We ran optB86b-vdW on tetragonal PdMg2 in I4/mmm and found that its calculated band gap is 0.0 eV.

We ran r2SCAN+rVV10 on cubic PuKCs2Br6 in Fm-3m and found that its calculated band gap is 1.1 eV.

We ran r2SCAN on rhombohedral NpYCa2O6 in R3 and found that its calculated band gap is 1.1 eV.

In experiments on ZrO2 (phase not stated), the band gap is 5.8 eV (indirect). We ran HSE06 on ZrO2 in Pbca and found that its calculated band gap is 5.4 eV.

We ran r2SCAN on orthorhombic Ga4AgRhY2 in Amm2 and found that its calculated band gap is 0.0 eV.

We ran HSE06 on tetragonal ScZnSe2 in P4/mmm and found that its calculated band gap is 0.0 eV.

When orthorhombic C6H8Cl8N4Pt in Pnnm is calculated with HSE06, the calculated band gap is 3.4 eV.

When Mg2Cd2Te3Se in C2 is calculated with HSE06, the calculated band gap is 2.3 eV.

We ran PBEsol on orthorhombic AuSi2 in Pbca and found that its calculated band gap is 0.0 eV.

We ran BEEF-vdW on rhombohedral SnCr2NiO6 in R3 and found that its calculated band gap is 1.3 eV.

We ran HSE06 on trigonal Zr2S2SeTe in P3m1 (cell parameters taken from Pt2S2SeTe) and found that its calculated band gap is 0.0 eV.

We ran HSE06 on CaMgS2 in Cmcm and found that its calculated band gap is 4.0 eV.

When tetragonal AlGaN2 in I-42d (under biaxial strain of -0.75% in the (001) plane) is calculated with HSE06, the calculated band gap is 4.4 eV.

When orthorhombic SnGa2ZnIr2RuGe in Pnn2 is calculated with HSE06, the calculated band gap is 0.2 eV.

We ran PBEsol on tetragonal WMoGa2O8F2 in P-4m2 (+0.8% strain applied along the [100] axis) and found that its calculated band gap is 3.1 eV.

Measurements on Zn2GeO4 (R-3) find a band gap of 4.68 eV. When rhombohedral Zn2GeO4 (zinc orthogermanate) in R-3 (at the r2SCAN geometry) is calculated with HSE06 with spin-orbit coupling, the calculated band gap is 4.1 eV.

When tetragonal CO2 (carbon dioxide) in P42/mnm (under 1 GPa) is calculated with HSE06+D3, the calculated band gap is 8.4 eV.

We ran HSE06 on Li2Ni9Si3O16 in Cm and found that its calculated band gap is 4.3 eV.

In the lab, unstrained CuInS2 (chalcopyrite) shows a band gap of 1.5 eV (direct, rounded value). When CuAu-ordered copper indium disulfide in P-4m2 (under biaxial strain of +3% in the (110) plane) is calculated with LC-ωPBE, the calculated band gap is 6.1 eV.

When trigonal HgMgTe2 in P3m1 (under 2 GPa) is calculated with HSEsol, the calculated band gap is 1.0 eV.

When triclinic PtNb8Ta7C16 in P-1 is calculated with r2SCAN, the calculated band gap is 0.0 eV.

When orthorhombic Mn4La2Ba2O11 in Cmmm is calculated with HSE06, the calculated band gap is 1.6 eV.

When orthorhombic TaAsPCl13 in Cmc21 is calculated with HSE06, the calculated band gap is 4.0 eV.

We ran PBEsol+SOC on tetragonal Cu5FeV2 in P-4m2 and found that its calculated band gap is 0.0 eV.